First-principles data

* orthorhombic LiHgGaTe3 (C222_1), bands: hse06, direction: fastest, kelvin: 300, field: 100, length: 50: ensemble Monte Carlo (on r2SCAN's valleys corrected by HSE06) average electron velocity over the first 50 nm at 100 kV/cm 2.32 10⁷ cm/s, Monte Carlo electron mobility along the field 640 cm2/V·s